| Formula | Space group | Case | Functional | Remark | Result |
|---|---|---|---|---|---|
| cubic dysprosium sesquioxide | - | Cr_Dy, at (0, 0, 0), Wyckoff 8a | r²SCAN with HSE06 band edges | - | N_unpaired (excluding 4f, q = +3) 0.00; N_unpaired (excluding 4f, q = +2) 1; N_unpaired (excluding 4f, q = +1) 2; N_unpaired (excluding 4f, q = 0) 3; N_unpaired (excluding 4f, q = -1) 4; N_unpaired (excluding 4f, q = -2) 5 |
| Mn₂YGe₂ | I4/mmm, no. 139 | (001) facet, outermost layer Y, subsurface Ge and 2 Mn | DFT (r2SCAN) | - | E_vac − EF 2.61 eV |
| CuGd₂RbS₄ | Cmcm, no. 63 | at a temperature of 600 K | DFT (r2SCAN) | - | phonon thermal conductivity (κph) 1.5 W/m·K; phonon thermal conductivity of the isotopically pure crystal 1.5 W/m·K; polycrystalline lattice thermal conductivity (100 nm grain size) 1.2 W/m·K; thermal diffusivity α (lattice only) 0.87 mm²/s; CV 1.70 MJ/(m³ K); specific-heat-weighted anharmonic phonon linewidth in percent of frequency 4.6 |
| Ba₃BAsS₇ | Pnma, no. 62 | at a temperature of 300 K | r²SCAN+rVV10 | - | size of cubic forces relative to harmonic forces in per cent for classical thermal motion 18; four-phonon share of heat-carrying phonon scattering in per cent 18; coherence contribution to lattice thermal conductivity in percent 38 |
| 4H-SiC with an a-Be₂Nb₂O₇ overlayer | - | - | r²SCAN with hybrid band edges | a learned potential made the glass; this method failed a lab check: barrier for electrons | electron tunneling barrier -0.425 eV |
| SnAl₃Cu₄La₂ | P4̄m2, no. 115 | - | DFT (r2SCAN) | - | ρλ product along the least favorable axis 20.6 ×10⁻¹⁶ Ω m² |
| La₂NCl₃ | Ibam, no. 72 | CB electrons | r²SCAN + spin-orbit coupling | - | highest power factor normalised by the relaxation time at room temperature 12 ×10¹⁰ W/(m K² s); highest power factor normalised by the relaxation time at 600 K 21 ×10¹⁰ W/(m K² s); highest power factor normalised by the relaxation time at 900 K 22 ×10¹⁰ W/(m K² s) |
| CoNa₃O₂ | P4₂/mnm, no. 136 | at a temperature of 300 K | DFT (r2SCAN) | - | phononic part of the thermal conductivity for heat flow along the crystallographic a axis 2.1 W/m·K; b-axis lattice thermal conductivity 2.1 W/m·K; lattice part of the thermal conductivity along c 2.4 W/m·K |